Ta$_3$ZrC$_4$ (P$\bar{6}$m2, hexagonal) by PET-MAD-S 1.6 (machine-learned potential) => unit cell volume 92.59 Å³, number of atoms in the cell 8
Rh$_2$Ga$_2$Sn (P$\bar{3}$m1, trigonal) by DFT-r2SCAN => unit-cell volume (Z = 1) 84.59 Å³
PbSiS4 (I-4) by PET-OMAD-S (machine-learned potential) => cell volume 314.9 Å³, number of formula units Z 2
MgZnO2 (P-6m2) by PBEsol+U => unit cell volume 42.30 Å³, number of formula units Z 1